Calculated properties

Compound & Symmetry & System & Theory & Result & measured \\
\hline
LaMnNiC2 & I-4m2 & - & DFT (r2SCAN) & energy above hull 178 meV/atom; cohesive energy 5.56 eV/atom; states at Fermi level 0.41 per eV per atom; unenhanced Sommerfeld coefficient 4.80 mJ/(mol K²); density 7.40 g/cm³ & - \\
YAl₂Ge₂ & No. 164 & - & DFT (r2SCAN) & vibrational entropy (50 K) 13.0 J/(mol K); vibrational entropy (100 K) 47.5 J/(mol K); vibrational entropy (200 K) 109.5 J/(mol K); vibrational entropy (298 K) 153.5 J/(mol K); vibrational entropy (600 K) 236.5 J/(mol K); vibrational entropy (1000 K) 299.5 J/(mol K) & - \\
ScCoRh2Ga4 & R-3m & - & DFT (r2SCAN) & energy above hull 100 meV/atom; cohesive energy 4.44 eV/atom; states at Fermi level 0.39 per eV per atom; unenhanced Sommerfeld coefficient 7.44 mJ/(mol K²); density 8.20 g/cm³ & - \\
YbCu₂ & No. 74 & - & DFT (r2SCAN) & energy above hull 0.0 meV/atom; cohesive energy 3.49 eV/atom; states at Fermi level 0.57 per eV per atom; unenhanced Sommerfeld coefficient 4.02 mJ/(mol K²); density 9.57 g/cm³; formation energy with spin-orbit coupling -0.235 eV/atom & - \\
Ba₃Pt₄In₄ & No. 71 & - & DFT (r2SCAN) & energy above hull 0.0 meV/atom; cohesive energy 4.33 eV/atom; states at Fermi level 0.37 per eV per atom; unenhanced Sommerfeld coefficient 9.5 mJ/(mol K²); density 9.84 g/cm³; formation energy with spin-orbit coupling -0.796 eV/atom & - \\
NiPd₂Te₂ & No. 72 & - & DFT (r2SCAN) & energy above hull 21 meV/atom; cohesive energy 3.78 eV/atom; states at Fermi level 0.52 per eV per atom; unenhanced Sommerfeld coefficient 6.10 mJ/(mol K²); density 9.37 g/cm³; formation energy with spin-orbit coupling -0.287 eV/atom & - \\
Rh₅Au & No. 123 & on the lattice of Rh5Ni & PBEsol+DMFT & electronic heat capacity coefficient γ 19.668 mJ/(mol K²) & - \\
Sc₆MoO₁₂ & No. 148 & - & a learned potential, quasi-harmonic to first order, at constant pressure, on a structure that the potential relaxed and DFT didn't & heat capacity at constant pressure at 300 K by a learned potential 357 J/(mol K) & - \\
CdAlSbSe & R3m & - & r²SCAN+rVV10 & isochoric heat capacity (50 K) 37.6 J/(mol K); isochoric heat capacity (100 K) 64.8 J/(mol K); isochoric heat capacity (200 K) 86.4 J/(mol K); isochoric heat capacity (298 K) 93.2 J/(mol K); isochoric heat capacity (600 K) 98.0 J/(mol K); isochoric heat capacity (1000 K) 99.2 J/(mol K) & - \\
InP (indium phosphide) & No. 36 & - & DFT (PBEsol) & mean linear thermal expansion coefficient at 300 K 3.743 10⁻⁶/K; mean Grüneisen parameter at 300 K 0.506; heat capacity at constant pressure at 300 K 45.28 J/(mol K); entropy at 298.15 K 65.08 J/(mol K) & InP (F-43m): Grüneisen parameter = 0.6 (high-temperature value, thermal expansion), standard entropy = 59.8 J/(mol K) (298 K); InP (zincblende, F-43m): linear thermal expansion coefficient = 4.5 10⁻⁶/K (298 K), heat capacity = 45.2 J/(mol K) (300 K) \\
BaGeN₂ & No. 64 & - & DFT (r2SCAN) & vibrational entropy (50 K) 10.8 J/(mol K); vibrational entropy (100 K) 32.0 J/(mol K); vibrational entropy (200 K) 68.8 J/(mol K); vibrational entropy (298 K) 97.2 J/(mol K); vibrational entropy (600 K) 157.6 J/(mol K); vibrational entropy (1000 K) 206.4 J/(mol K) & - \\
CaY₃Ag₄ & No. 123 & - & DFT (r2SCAN) & energy above hull 7 meV/atom; cohesive energy 3.55 eV/atom; states at Fermi level 0.60 per eV per atom; unenhanced Sommerfeld coefficient 11.28 mJ/(mol K²); density 6.35 g/cm³ & - \\